DFT results

With r2SCAN, against HSE06's band edges, we obtain for N on O's site in wadsleyite (Mg2SiO4) (Imma) a defect's donor level, below the conduction-band bottom of 5.27 eV, a depth of N's deepest level of 3.00 eV and a defect's acceptor level, above the valence-band top of 3.00 eV.
With r2SCAN shifted to the HSE06 gap, we obtain for Np₂PbO₈ (C2/m) a refractive index at long wavelengths of 2.43, an electronic permittivity of 5.90, a refractive index at 589 nm of 2.73, a birefringence at long wavelengths of 0.451, a birefringence at 589 nm of 0.811 and an onset of direct absorption at 1 per μm of 2.35 eV.
Calculations on Pu₂CaCl₈ (C2/m) with r2SCAN+rVV10 yield a sizes of spin moments (with spin-orbit coupling, Pu) of 4.53 μB.
With r²SCAN, we obtain for La₂O₅C (Ama2) an elastic constant (C11) of 245 GPa, an elastic constant (C12) of 80.8 GPa, an elastic constant (C13) of 89.2 GPa, an elastic constant (C22) of 148 GPa, an elastic constant (C23) of 87.6 GPa and an elastic constant (C33) of 150 GPa.
Calculations on Al₆NiCu₃Co₂ (Pm) (uniaxial strain ∥ [001]: +4.5%, transverse dimensions constant) with PET-OMat-S (machine-learned potential) yield an energy relative to the unstrained cell of 17.80 meV/atom and a uniaxial stress, positive in tension of 9.507 GPa.
With r2SCAN+SOC, we obtain for the NbFr₂SeBr₅ (100) surface (I4mm) (slab thickness = 7.6 Å) (remark: doubtful: it includes the strain energy of another functional's geometry) a surface energy of 0.10 J/m2.
With r²SCAN, we obtain for Sn₂CaTe₃ (P-3m1) (ε_biax = -2% in the (0001) plane) (remark: doubtful) a mean electron effective mass of 0.19 m_e.
In experiments on InCuSe2 (I-42d), the bulk modulus is 48 GPa (chalcopyrite). Calculations on chalcopyrite InCuSe₂ (I-42d) with r²SCAN yield a bulk modulus of 61 GPa.
With r²SCAN, we obtain for a random alloy of Sr4Hf1.143Ti1.857O10 (I4/mmm) a formation energy of -3.46 eV/atom.
Calculations on ZnHf₃N (C2/m) with r²SCAN yield a nearest neighbours (Hf–N) of 2.18 Å and a nearest neighbours (Zn–Zn) of 2.55 Å.
With r²SCAN, we obtain for CaNi4Cu (P-6m2) a volume of 13.6 Å³/atom.
With r²SCAN, we obtain for Ir₃Li (Imm2) a field gradient Vzz (Li) of 0.12 ×10²¹ V/m², a field gradient's asymmetry (Li) of 0.05, a quadrupole coupling size (Li) of 0.113 MHz and a highest NQR line (Li) of 0.056 MHz.
Calculations on Mo3Rh5 (Amm2) with r²SCAN yield a mean interband ε2 from 800 to 2500 nm of 73.
Calculations on RaLaFeO4 (I4mm) with r2SCAN+U yield an electron density of states mass of 29 m_e, an effective density of conduction states at 300 K of 3.8e+21 per cm³, a distance to the next conduction band of its spin of 0.00 eV, a hole mass of 0.83 m_e, a hole density of states mass of 3.4 m_e and an effective density of valence states at 300 K of 1.6e+20 per cm³.
With r²SCAN, we obtain for Hf2Ir6B (Fm-3m) a shear modulus of 162 GPa, a Young's modulus of 411 GPa, a Poisson ratio of 0.27, a density of 19.4 g/cm³, a hydrostatic bulk modulus of 300 GPa and a universal anisotropy index of 0.03.
Calculations on Al₄NiSc₅ (P4/mmm) with r²SCAN yield an electrons per atom (filled shells, Sc 3d) of 2.0, a band centre from the Fermi level (filled shells, Sc 3d) of -1.92 eV, an electrons per atom (filled shells, Ni 3d) of 8.8, a band centre from the Fermi level (filled shells, Ni 3d) of -2.08 eV, an electrons per atom (filled shells, Al 3p) of 2.4 and a band centre from the Fermi level (filled shells, Al 3p) of -2.68 eV.
Calculations on CrFeSr₂AsO₃ (P4/nmm) with r²SCAN (remark: In frozen waves, with the same functional and other k-points, the mode nearest to the one at 133 cm⁻¹ lies at 148, so that frequency is doubtful; In frozen waves, with the same functional and other k-points, the mode nearest to the one at 262 cm⁻¹ lies at 252, so that frequency is doubtful) yield a percent change of axes for 1 percent of volume (a) of 0.24 and a percent change of axes for 1 percent of volume (c) of 0.53.
With r²SCAN, we obtain for Pd4P (I41/a) a plasma frequency of 4.11 eV, a rms Fermi velocity of 4.93 ×10⁵ m/s, a resistivity times mean free path of 15.1 ×10⁻¹⁶ Ω m², a lowest plasma frequency of 3.58 eV, a highest plasma frequency of 4.35 eV and a resistivity times mean free path along best axis of 13.7 ×10⁻¹⁶ Ω m².
Calculations on Ru₂Ac₅O₁₂ (C2/m) with r2SCAN shifted to the HSE06 gap yield a calculated onset above band gap of 0.00 eV, an onset of direct absorption at 10 per μm of 1.77 eV and an efficiency of an ideal solar cell 0.5 μm thick by direct absorption of 25.3 %.
With r²SCAN, we obtain for Rh₆Mg₅Si (Cmmm) (remark: metallic, and in good metals electrons carry most of the heat) a bulk over shear modulus of 1.83, a longitudinal sound speed of 5.73 km/s, a transverse sound speed of 3.22 km/s, a mean sound speed of 3.58 km/s, a Debye temperature of 440 K and a minimum lattice thermal conductivity of 1.2 W/(m K).
With r2SCAN+rVV10 shifted to the HSE06 gap, we obtain for CePbTl₂Se₄ (P2/m) a refractive index at long wavelengths of 3.18, an electronic permittivity of 10.1, a refractive index at 589 nm of 3.42, a birefringence at long wavelengths of 0.062, a birefringence at 589 nm of 0.113 and an onset of direct absorption at 1 per μm of 1.09 eV.
Calculations on the AlW₄Se₈ (001) surface (F-43m) (slab thickness = 10.1 Å) with r²SCAN yield a work function of 4.66 eV.
Calculations on ScKTeSe (R3m) with r2SCAN+rVV10 yield a field gradient Vzz (K) of -1.59 ×10²¹ V/m², a field gradient's asymmetry (K) of 0.00, a quadrupole coupling size (K) of 2.32 MHz, a highest NQR line (K) of 1.16 MHz, a field gradient Vzz (Sc) of 0.079 ×10²¹ V/m² and a field gradient's asymmetry (Sc) of 0.00.
With r2SCAN shifted to the HSE06 gap, we obtain for Ba2Ag8S7 (Pmn21) a refractive index at 589 nm (along a) of 2.85, a refractive index at 589 nm (along b) of 3.07 and a refractive index at 589 nm (along c) of 3.07.
Calculations on CeCaNa₂Te₄ (P2/m) with r2SCAN+rVV10 yield a calculated band gap of 0.63 eV.
With r²SCAN, we obtain for Cu₂Pt₇Ba₃ (R-3m) a nearest neighbours (Pt–Cu) of 2.59 Å, a nearest neighbours (Pt–Pt) of 2.79 Å, a nearest neighbours (Ba–Cu) of 3.22 Å and a nearest neighbours (Ba–Pt) of 3.24 Å.
Calculations on H₆OF₄ (P-1) with r2SCAN+rVV10 yield a volume of 8.1 Å³/atom.
With r²SCAN, we obtain for Al₂AuRhLa (P4/nmm) a bulk modulus of 110 GPa.
With r2SCAN+rVV10, we obtain for Cs2ThO3 (Cmcm) a calculated band gap of 3.09 eV.
Calculations on Ag2Ga2GeO6 (C2/m) with HSE06 yield an electronic permittivity of 3.81, a refractive index of 1.95, a birefringence of 0.043, a reflectance below the gap of 0.104 and an electronic polarisability of 16.1 Å³ per formula unit.
Calculations on NaAlVF6 (P-31c) with r2SCAN+U yield an electrons per atom (filled shells, Al 3p) of 0.5, a band centre from the valence band top (filled shells, Al 3p) of -7.64 eV, an electrons per atom (filled shells, V 3d) of 3.4, a band centre from the valence band top (filled shells, V 3d) of -0.64 eV, an electrons per atom (filled shells, F 2p) of 5.7 and a band centre from the valence band top (filled shells, F 2p) of -6.32 eV.
With r²SCAN, we obtain for YLiGe₂O₆ (C2/c) a nearest neighbours (Ge–O) of 1.72 Å, a nearest neighbours (Li–O) of 1.96 Å and a nearest neighbours (Y–O) of 2.19 Å.